First-principles data

With DFT-r2SCAN, we obtain for Y3Ir2Si4 (space group C2/m, monoclinic) a shear modulus of 70.5 GPa, a Young's modulus of 178 GPa, a Poisson ratio of 0.26, a density of 7.53 g/cm³, a hydrostatic bulk modulus of 123 GPa and a universal anisotropy index of 0.70.
Calculations on TiIrGe (space group P-6m2, hexagonal) with MACE-MPA-0 (machine-learned potential) (remark: without LO-TO splitting) yield a highest zone-center phonon frequency of 258 cm⁻¹.
With r2SCAN+rVV10, we obtain for 119Sn Mössbauer spectroscopy of Tl2PuSnTe4 (space group P2/m, monoclinic) an isomer shift against CaSnO3 or SnO2 (Sn) of 3.17 mm/s, a quadrupole splitting (Sn) of -0.37 mm/s, a field gradient Vzz (Sn) of 4.40 ×10²¹ V/m² and a field gradient's asymmetry (Sn) of 0.21.
Calculations on cobalt arsenide sulfide (CoAsS) (space group Pmn21, orthorhombic) with r2SCAN + SOC (remark: The undoped crystal's own electrons and holes change the coefficient by 10 μV/K or more up to 10¹⁹ per cm³ at 300 K, up to 10²⁰ at 600 K and up to 10²⁰ at 900 K, and the second set's often at heavier doping and lower temperature too. Those values hang on the gap, and on giving electrons and holes the same relaxation time. r2SCAN usually makes a gap too narrow. HSE06 gives these bands a gap of 0.78 eV) yield a undoped conductivity over relaxation time (c, 300 K) of 0.35 ×10¹⁸ per Ω m s, a undoped conductivity over relaxation time (c, 600 K) of 2.0 ×10¹⁸ per Ω m s and a undoped conductivity over relaxation time (c, 900 K) of 4.7 ×10¹⁸ per Ω m s.
Calculations on HfZr5C5 (space group Cm, monoclinic) with DFT-r2SCAN yield a bulk modulus of 195 GPa.
With a dielectric-dependent hybrid + SOC, we obtain for the junction between PbHfO3 and PbZr0.75Hf0.25O3 on PrScO3(001) (remark: this method failed a lab check: barrier for electrons) an electron barrier from the first layer into the second of -0.572 eV.
With r2SCAN+U, we obtain for MnSnVF6 (space group P-31c, trigonal) a hole mass (in the ab plane) of 47 m_e and a hole mass (along c) of 24 m_e.
Calculations on Ba2AgTeO6 (space group Fm-3m, cubic) with DFT-HSE06 yield a sizes of the largest moments within atomic spheres (Ag) of 0.48 μB.
With r2SCAN+U, we obtain for glaucochroite (CaMnSiO4) (at 600 K) a lattice thermal conductivity of 2.6 W/(m K), an isotopically pure lattice thermal conductivity of 2.7 W/(m K), a lattice thermal conductivity in 100 nm grains of 2.2 W/(m K), a lattice thermal diffusivity of 0.90 mm²/s, an isochoric heat capacity of 2.92 MJ/(m³ K) and a heat capacity weighted anharmonic linewidth percent of frequency of 5.2.
Calculations on LiAuSe (space group Fddd, orthorhombic) with DFT-r2SCAN yield a volume of 22 Å³ per atom.
With r2SCAN with HSE06 band edges, we obtain for a S atom occupying an O lattice site (SO) in monoclinic gallium sesquioxide (site 4i at 0.16 0 0.61, in the growth that favours it most) (remark: further charges may be stable) a formation energy with Fermi level in mid gap of 1.31 eV.
With DFT-r2SCAN, we obtain for Ti2PtNiGe2 (space group R3m, rhombohedral) (remark: doubtful: two programs disagree under PBEsol) a mean electron effective mass of 2.52 electron masses.
With DFT-r2SCAN, we obtain for Cu3MnSe2S2 (space group C2, monoclinic) a formation energy of -0.4 eV per atom.
With r2SCAN+rVV10, we obtain for KAuTe2 (space group P4/mbm, tetragonal) an energy above hull of 0.0 meV/atom, a cohesive energy of 3.02 eV/atom, a density of 6.24 g/cm³ and a formation energy with spin-orbit coupling of -0.579 eV/atom.
Calculations on Ag2CdSiS3Te (space group Cm) with DFT-PBEsol yield a transverse speed of sound in a polycrystal of 1.807 km/s and an elastic Debye temperature of 211.9 K.
With DFT-r2SCAN, we obtain for Pd8GeSb2 (space group Immm, orthorhombic) a states at the Fermi level of 0.32 per eV per atom.